r²SCAN gives rhombohedral Sc$_{2}$Zn$_{16}$In (space group R3m, rhombohedral) a real part of the relative permittivity at 633 nm of 4.0 and an ε$_{2}$ at 633 nm of 32.
r²SCAN predicts that tetragonal GdZnSn$_{2}$ (space group P4/nmm, tetragonal) has a phonon free energy F$_{ph}$(50 K) of 18 meV atom⁻¹, a phonon free energy F$_{ph}$(100 K) of 11 meV atom⁻¹, a phonon free energy F$_{ph}$(200 K) of -19 meV atom⁻¹, a phonon free energy F$_{ph}$(298 K) of -60 meV atom⁻¹, a phonon free energy F$_{ph}$(600 K) of -230 meV atom⁻¹ and a phonon free energy F$_{ph}$(1000 K) of -516 meV atom⁻¹.
PET-MAD-S 1.6 (machine-learned potential) gives tetragonal TaNbAg (space group P4/nmm, tetragonal) a frequency of the lowest Γ-point optical mode (negative values denote imaginary frequencies) of 66.07 1/cm.
HSE predicts that a sheet of WTe2 (space group P-6m2) (2 layers) has a conduction band minimum below the vacuum level of 3.52 eV.
r²SCAN predicts that orthorhombic KCuZrF$_{7}$ (space group Cmcm, orthorhombic) has a formation energy relative to the convex hull of 5 meV atom⁻¹, an atomization energy per atom of 4.89 eV/atom and a ρ$_{calc}$ of 4.06 g/cm³.
HSE predicts that carbon incorporated on the nitrogen sublattice in hexagonal antiperovskite Ba$_{3}$SbN has an ε(3+/2+) − E$_{v}$ of 0.69 eV and an E$_{c}$ − ε(3+/2+) of 0.74 eV.
r²SCAN gives β-ZrMo$_{2}$O$_{8}$ (remark: without LO-TO splitting) a maximum zone-center phonon frequency (no LO-TO splitting) of 1026 1/cm.
r2SCAN+rVV10 with HSE06 band edges gives F-43m InP(111)A on R-3c Al2O3(0001), fit 2 a valence band offset (film relative to the substrate) of 3.70 eV and a conduction band offset (film relative to the substrate) of -3.12 eV.